DFT results

1. Nb5GaSb2 (space group I4/mcm): r²SCAN net magnetization 0.00 Bohr magnetons per atom
2. Hg2(OH)Cl (space group Cm): r²SCAN net magnetization 0.00 Bohr magnetons per atom
3. norsethite-type barium manganese carbonate (space group R-3m): r²SCAN+U net magnetization 0.00 Bohr magnetons per atom
4. YCoNi2B2 (space group Cmmm): GGA-PBE net magnetization 0.00 Bohr magnetons per atom
5. Mn2Fe2NiIr3 (space group P4mm): r²SCAN net magnetization 0.04 Bohr magnetons per atom
6. RbTl3InF7 (space group P1): HSE net magnetization 0.00 Bohr magnetons per atom
7. silver tetrafluoroaurate (space group I4/mcm): r²SCAN net magnetization 0.00 Bohr magnetons per atom
8. CsLuO2 (space group I-42d): r²SCAN+rVV10 net magnetization 0.00 Bohr magnetons per atom
9. NaMgIrH6 (space group F-43m): r²SCAN net magnetization 0.00 Bohr magnetons per atom
10. U3TaSb5 (space group P6_3/mcm): r²SCAN+rVV10 (remark: the magnetic order is undecided) net magnetization 0.35 Bohr magnetons per atom
11. RbSrBi2O6 (space group Fm-3m): GGA-PBE net magnetization 0.00 Bohr magnetons per atom
12. lithium niobate-type magnesium metagermanate: r²SCAN net magnetization 0.00 Bohr magnetons per atom
13. TaSiI4Cl4 (space group Pm): r²SCAN+rVV10 net magnetization 0.00 Bohr magnetons per atom
14. CsNa2BeCl5 (space group I4/mcm): r²SCAN+rVV10 net magnetization 0.00 Bohr magnetons per atom
15. Ti5Te3 (space group P6_3/mcm): GGA-PBE net magnetization 0.00 Bohr magnetons per atom
16. Ga4GeSiTe2 (space group I-4): r²SCAN net magnetization 0.00 Bohr magnetons per atom
17. K2Mg4SnSb2 (space group I4/mmm): GGA-PBE net magnetization 0.00 Bohr magnetons per atom
18. GdRh3Se (space group Pm-3m): r²SCAN net magnetization 0.00 Bohr magnetons per atom
19. Ca3La2YO3(BO3)3 (space group C2): r²SCAN net magnetization 0.00 Bohr magnetons per atom
20. K2ZnI4 (space group P21): r²SCAN+rVV10 net magnetization 0.00 Bohr magnetons per atom
21. K2TeO3 (space group P63): r²SCAN+rVV10 net magnetization 0.00 Bohr magnetons per atom
22. cadmium dichloride (space group R-3m): r²SCAN+D4 net magnetization 0.00 Bohr magnetons per atom
23. Cu3Au-type MnZn3: r²SCAN net magnetization 0.00 Bohr magnetons per atom
24. PdP2H2 (space group P21/c): r²SCAN+rVV10 net magnetization 0.00 Bohr magnetons per atom
25. Mg2Rh5H13 (space group P4/mmm): r²SCAN net magnetization 0.00 Bohr magnetons per atom
26. CdAl2GeN4 (space group I-42m): r²SCAN net magnetization 0.00 Bohr magnetons per atom
27. Rb2Mg2BiSb (space group P4mm): rev-vdW-DF2 net magnetization 0.00 Bohr magnetons per atom
28. Tl2SnCl4F2 (space group C2/m): r²SCAN+rVV10 net magnetization 0.00 Bohr magnetons per atom
29. HoSI (space group Pmmn): vdW-DF-cx (remark: 4f moments left out) net magnetization 0.00 Bohr magnetons per atom
30. Mg4Hg2In2Te (space group I4/mmm): r²SCAN net magnetization 0.00 Bohr magnetons per atom
31. SrTl3 (space group Pm-3m): GGA-PBE net magnetization 0.00 Bohr magnetons per atom
32. chromic fluoride (space group R-3c): r²SCAN+U+rVV10 net magnetization 0.00 Bohr magnetons per atom